Calculated properties

compound  space group  case  method  valence band maximum below the vacuum level [eV]
LiSr₃SbO₆  R-3c  (11-20) surface plane, outermost layer 2 Sr, subsurface 2 O, from the bulk band edges  hybrid DFT (HSE06)  4.6
BaCo(SeO₃)₂  Pnma  (101) surface plane, outermost layer Co, subsurface O, 2 O and Se, from the bulk band edges  hybrid DFT (HSE06)  6.7
LaMoO₃  Pnma  (121) surface plane  r2SCAN+U  4.3
ordered Mg₀.₂Cd₀.₈S₀.₆Te₀.₄  I-4m2  (100) surface plane, thickness t = 4.3 Å  AM05  5.5
KClO₃  Pnma  (010) surface plane, outermost layer O, subsurface KClO, from the bulk band edges  hybrid DFT (HSE06)  8.1
Ag₃Cu₃P₂S₈  P1  (011) surface plane, outermost layer Ag, subsurface S and CuS, from the bulk band edges  hybrid DFT (HSE06)  5.8
Ga₂S₅  C2/m  (20-1) surface plane  r2SCAN+rVV10  5.9
AgBi2O3F  P21/m  (010) surface, 5.3 Å film  DFT (LDA)  5.5